DFT results

| Formula | Space group | Method | Result |
|---|---|---|---|
| In3Al2P5 | C2/m | DFT (r2SCAN) | unit cell volume 377.4 Å³; number of formula units Z 2; volume per atom 18.87 Å³ |
| Fe2TcCl8 | C2/m | r2SCAN+U+rVV10 | conventional cell volume 551.1 Å³; number of formula units Z 2 |
| Mn5Pb2Al | I4/mmm | DFT-PBEsol | cell volume (16 atoms) 247.0 Å³ |
| Ca5Mg4Al | P4/mmm | hybrid DFT (HSE06) | volume of the unit cell 304.0 Å³; number of atoms in the cell 10; volume per atom 30.40 Å³ |
| VMoN2 | P-3m1 | SevenNet-l3i5 (machine-learned potential) | unit cell volume (Z = 1) 37.93 Å³ |
| MoAu | Pm-3m | DFT (r2SCAN) | unit-cell volume (2 atoms) 33.48 Å³ |
| Al2B4AsP3Sb2 | Cm | hybrid DFT (HSE06) | unit-cell volume (24 atoms) 408.2 Å³ |
| Rb2K2IrO4 | C2/m | DFT (r2SCAN) | unit-cell volume 359.5 Å³; number of formula units Z 2 |
| wurtzite aluminum nitride | P63mc | DFT (LDA) | volume of the conventional unit cell 40.84 Å³; number of atoms in the cell 4 |
| CaBe5P4 | R3m | DFT (r2SCAN) | volume of the unit cell (hexagonal axes) 441.0 Å³; number of atoms in the cell 30 |
| VIr2 | C2/m | DFT (r2SCAN) | unit cell volume 165.8 Å³; number of atoms in the cell 12 |
| AuCu3-type YIn3 | - | MACE-MPA-0 (machine-learned potential) | cell volume V 100.5 Å³; number of formula units Z 1 |
| VW3Ge2Si6 | Cm | PET-OMat-S (machine-learned potential) | unit cell volume (Z = 2) 334.5 Å³ |
| La2YScO6 | P-6m2 | DFT (LDA) | cell volume 189.2 Å³; number of atoms in the cell 10 |
| PtGaSi | P4/nmm | DFT (r2SCAN) | conventional cell volume (6 atoms) 99.79 Å³ |
| RuLiO3 | Pmmm | BEEF-vdW | unit-cell volume (5 atoms) 58.58 Å³ |
| Ti5VIr6 | Immm | DFT (r2SCAN) | unit cell volume (24 atoms) 353.2 Å³; volume per atom 14.71 Å³ |
| MgCu3Si2 | Immm | DFT (r2SCAN) | unit cell volume (24 atoms) 334.1 Å³ |
| CuAlO2 (copper aluminum oxide) | P3m1 | SevenNet-0 (machine-learned potential) | unit cell volume 45.18 Å³; number of atoms in the cell 4 |
| NiCuAl2 | P4/mmm | DFT (r2SCAN) | conventional cell volume (4 atoms) 49.12 Å³; volume per atom 12.28 Å³ |
| LaBi2O4Br | P4/mmm | vdW-DF-cx | unit cell volume (Z = 1) 146.9 Å³; volume per atom 18.36 Å³ |
| Nb4Ta2C3 | C2/m | DFT (r2SCAN) | unit cell volume 252.3 Å³; number of formula units Z 2; volume per atom 14.02 Å³ |
| Zn3Hg3S4Se2 | P1 | PET-OMAD-S (machine-learned potential) | cell volume V (Z = 1) 277.0 Å³; volume per atom 23.08 Å³ |
| CaLa5 | C2/m | DFT (r2SCAN) | cell volume (Z = 2) 469.7 Å³ |
| CrFe3As3 | C2/m | r2SCAN+rVV10 | unit cell volume 2082 Å³; number of formula units Z 20 |
| MgHg3Te4 | P-43m | hybrid DFT (HSE06) | unit cell volume 279.8 Å³; number of formula units Z 1 |
| DyFeSi2 | Immm | DFT-PBE | volume of the conventional unit cell (32 atoms) 525.8 Å³ |
| AgSbS2 | R3m | DFT (r2SCAN) | unit cell volume (hexagonal axes) 283.8 Å³; number of formula units Z 3 |
| titanium dioxide-II | Pbcn | r2SCAN+U | unit-cell volume (12 atoms) 123.1 Å³ |
| InGaP2 | P3m1 | DFT-PBE | unit-cell volume 283.4 Å³; number of atoms in the cell 12 |
| BaAu2O4 | I41/a | DFT (r2SCAN) | unit cell volume (28 atoms) 430.4 Å³ |
| Zn4BeO5 | Pna21 | DFT (r2SCAN) | unit cell volume (Z = 4) 423.6 Å³ |